Simulation summary

With r2SCAN+rVV10, we obtain for Sc2NbPt6Ni3 (C2/m, #12) a formation energy of -0.8 eV per atom.
Calculations on the 193Ir Mössbauer resonance in VIr5Al4 (P4/mmm, #123) with r²SCAN yield a mean isomer shift against Ir metal of -0.07 mm/s.
With r²SCAN, we obtain for Hf2BBi (P6_3/mmc, #194) a resistivity times mean free path along worst axis of 16.3 ×10⁻¹⁶ Ω m².
Calculations on the Ca0.5Pb0.5Zr0.25Ti0.75O3/SrHfO3 interface, strained to Sr0.5Pb0.5Zr0.5Ti0.5O3 (001) with a dielectric-dependent hybrid+SOC yield a hole barrier from the first layer into the second of 1.702 eV, a calculated first layer's gap of 2.423 eV and a calculated second layer's gap of 6.326 eV.